When Sc2CrAl3 (#194) is calculated with r2SCAN, the 11 component of the elastic stiffness tensor in Voigt notation is 195 GPa, the 12 component of the elastic stiffness tensor in Voigt notation is 40.1 GPa, the 13 component of the elastic stiffness tensor in Voigt notation is 41.8 GPa, the 33 component of the elastic stiffness tensor in Voigt notation is 207 GPa and the 44 component of the elastic stiffness tensor in Voigt notation is 81.8 GPa.
We ran r2SCAN on NiAs-type MnSb (P63/mmc) and found that its 11 component of the elastic stiffness tensor in Voigt notation is 102 GPa, its 12 component of the elastic stiffness tensor in Voigt notation is 49.1 GPa, its 13 component of the elastic stiffness tensor in Voigt notation is 31.7 GPa, its 33 component of the elastic stiffness tensor in Voigt notation is 75.9 GPa and its 44 component of the elastic stiffness tensor in Voigt notation is 49.0 GPa.
We ran r2SCAN on Zr6As2S (#12) and found that its 46 component of the elastic stiffness tensor in Voigt notation is 11.9 GPa.
When C3H9N3O3 (P-1) is calculated with r²SCAN+rVV10, the 44 component of the elastic stiffness tensor in Voigt notation is 1.8 GPa, the 55 component of the elastic stiffness tensor in Voigt notation is 2.0 GPa, the 66 component of the elastic stiffness tensor in Voigt notation is 14.8 GPa, the 14 component of the elastic stiffness tensor in Voigt notation is -0.3 GPa, the 15 component of the elastic stiffness tensor in Voigt notation is -0.1 GPa and the 16 component of the elastic stiffness tensor in Voigt notation is -1.0 GPa.
When Ca2GaSi (#38) is calculated with r2SCAN, the 11 component of the elastic stiffness tensor in Voigt notation is 120 GPa, the 12 component of the elastic stiffness tensor in Voigt notation is 22.0 GPa, the 13 component of the elastic stiffness tensor in Voigt notation is 23.4 GPa, the 22 component of the elastic stiffness tensor in Voigt notation is 90.8 GPa, the 23 component of the elastic stiffness tensor in Voigt notation is 24.0 GPa and the 33 component of the elastic stiffness tensor in Voigt notation is 95.3 GPa.
We ran r2SCAN on VCo6Ga5 (Cmmm) and found that its 44 component of the elastic stiffness tensor in Voigt notation is 110 GPa, its 55 component of the elastic stiffness tensor in Voigt notation is 124 GPa and its 66 component of the elastic stiffness tensor in Voigt notation is 71.7 GPa.
We ran r2SCAN on Ti3Ta2NbC6 (#12) and found that its 44 component of the elastic stiffness tensor in Voigt notation is 229 GPa, its 55 component of the elastic stiffness tensor in Voigt notation is 227 GPa, its 66 component of the elastic stiffness tensor in Voigt notation is 220 GPa, its 15 component of the elastic stiffness tensor in Voigt notation is -19.1 GPa, its 25 component of the elastic stiffness tensor in Voigt notation is 20.0 GPa and its 35 component of the elastic stiffness tensor in Voigt notation is 0.9 GPa.
When monoclinic Bi2Te2O5(TeO3)2 is calculated with r2SCAN, the 44 component of the elastic stiffness tensor in Voigt notation is 22.4 GPa, the 55 component of the elastic stiffness tensor in Voigt notation is 20.7 GPa, the 66 component of the elastic stiffness tensor in Voigt notation is 37.1 GPa, the 15 component of the elastic stiffness tensor in Voigt notation is -5.4 GPa, the 25 component of the elastic stiffness tensor in Voigt notation is 11.9 GPa and the 35 component of the elastic stiffness tensor in Voigt notation is 5.1 GPa.
When Ca3Pt3Al8 (#12) is calculated with r2SCAN, the 44 component of the elastic stiffness tensor in Voigt notation is 59.9 GPa, the 55 component of the elastic stiffness tensor in Voigt notation is 30.4 GPa, the 66 component of the elastic stiffness tensor in Voigt notation is 49.1 GPa, the 15 component of the elastic stiffness tensor in Voigt notation is 2.5 GPa, the 25 component of the elastic stiffness tensor in Voigt notation is -19.2 GPa and the 35 component of the elastic stiffness tensor in Voigt notation is 6.7 GPa.
We ran r²SCAN+U on CrVMoO7 (#2) and found that its 44 component of the elastic stiffness tensor in Voigt notation is 24.0 GPa, its 55 component of the elastic stiffness tensor in Voigt notation is 21.9 GPa, its 66 component of the elastic stiffness tensor in Voigt notation is 24.4 GPa, its 14 component of the elastic stiffness tensor in Voigt notation is 4.7 GPa, its 15 component of the elastic stiffness tensor in Voigt notation is -18.1 GPa and its 16 component of the elastic stiffness tensor in Voigt notation is 2.7 GPa.
We ran r²SCAN+rVV10 on BaGaSb3 (#9) and found that its 46 component of the elastic stiffness tensor in Voigt notation is -2.8 GPa.
When C13H16N2S (P-1) is calculated with r²SCAN+rVV10, the 11 component of the elastic stiffness tensor in Voigt notation is 17.5 GPa, the 12 component of the elastic stiffness tensor in Voigt notation is 7.5 GPa, the 13 component of the elastic stiffness tensor in Voigt notation is 8.1 GPa, the 22 component of the elastic stiffness tensor in Voigt notation is 21.3 GPa, the 23 component of the elastic stiffness tensor in Voigt notation is 7.0 GPa and the 33 component of the elastic stiffness tensor in Voigt notation is 14.4 GPa.
We ran r2SCAN on Sc5SiS5 (#12) and found that its 44 component of the elastic stiffness tensor in Voigt notation is 46.5 GPa, its 55 component of the elastic stiffness tensor in Voigt notation is 66.7 GPa, its 66 component of the elastic stiffness tensor in Voigt notation is 46.9 GPa, its 15 component of the elastic stiffness tensor in Voigt notation is -12.9 GPa, its 25 component of the elastic stiffness tensor in Voigt notation is 0.8 GPa and its 35 component of the elastic stiffness tensor in Voigt notation is 16.4 GPa.
When HoNiIn (#189) is calculated with r2SCAN, the 11 component of the elastic stiffness tensor in Voigt notation is 130 GPa, the 12 component of the elastic stiffness tensor in Voigt notation is 78.1 GPa, the 13 component of the elastic stiffness tensor in Voigt notation is 86.4 GPa, the 33 component of the elastic stiffness tensor in Voigt notation is 108 GPa and the 44 component of the elastic stiffness tensor in Voigt notation is 56.7 GPa.
When ScRh5 (#65) is calculated with r2SCAN, the 11 component of the elastic stiffness tensor in Voigt notation is 334 GPa, the 12 component of the elastic stiffness tensor in Voigt notation is 169 GPa, the 13 component of the elastic stiffness tensor in Voigt notation is 176 GPa, the 22 component of the elastic stiffness tensor in Voigt notation is 328 GPa, the 23 component of the elastic stiffness tensor in Voigt notation is 163 GPa and the 33 component of the elastic stiffness tensor in Voigt notation is 337 GPa.
We ran r2SCAN on Nb2Cr3Fe (#166) and found that its 11 component of the elastic stiffness tensor in Voigt notation is 318 GPa, its 12 component of the elastic stiffness tensor in Voigt notation is 183 GPa, its 13 component of the elastic stiffness tensor in Voigt notation is 148 GPa, its 33 component of the elastic stiffness tensor in Voigt notation is 352 GPa, its 44 component of the elastic stiffness tensor in Voigt notation is 81.3 GPa and its 14 component of the elastic stiffness tensor in Voigt notation is 4.2 GPa.